Q: What does PBEsol+SOC give for quartz-type germanium dioxide?
A: The unit cell volume (Z = 3) is 122.7 Å³.

Task: estimate the DFT-r2SCAN result for Cd3BeSe4 (I-42m).
Answer: unit cell volume (Z = 2) 405.1 Å³ and volume per atom 25.32 Å³

Task: estimate the WC result for Ca₂Ir₂GaSi (P4mm).
Answer: volume of the unit cell (Z = 1) 120.7 Å³

Q: What does PET-OMat-S (machine-learned potential) give for HgZnSTe (R3m)?
A: The unit cell volume (hexagonal axes) is 672.9 Å³ and the number of formula units Z is 6.